crystal; theory; remark; calculated E_g of the dielectric [eV]
Al0.8Sc0.2O1.5 in contact with Ge; dielectric-dependent PBE0; "a learned potential made the glass; this method failed its lab check"; 6.982
Ta0.8Si0.2O2.4 in contact with Si; dielectric-dependent PBE0; "a learned potential made the glass; this method failed its lab check"; 6.054
Ta0.8La0.2O2.3 in contact with 4H-SiC; dielectric-dependent PBE0; a learned potential made the glass; 5.689
Ta0.6Si0.4O2.3 in contact with 4H-SiC; dielectric-dependent PBE0; a learned potential made the glass; 6.378
amorphous Sc0.7Tm0.3O1.5 on 4H-SiC; dielectric-dependent PBE0; "a learned potential made the glass; 4f levels left out"; 5.897
Si0.9Ca0.1O1.9 in contact with GaN; dielectric-dependent PBE0; a learned potential made the glass; 8.66
Ta0.6Mg0.4O1.9 in contact with GaN; dielectric-dependent PBE0; a learned potential made the glass; 6.275
amorphous Ta0.9Er0.1O2.4 on GaN; dielectric-dependent PBE0; "a learned potential made the glass; 4f levels left out"; 5.622
BaO in contact with SiGe3; dielectric-dependent PBE0; "a learned potential made the glass; this method failed its lab check"; 3.696
Hf0.8Al0.2O1.9 in contact with Si; dielectric-dependent PBE0; "a learned potential made the glass; this method failed its lab check"; 6.390
Mg2Nb2O7 in contact with GaN; dielectric-dependent PBE0; a learned potential made the glass; 5.680
Al0.6Si0.4O1.7 in contact with InAlAs2; dielectric-dependent PBE0; "a learned potential made the glass; this method failed its lab check"; 8.139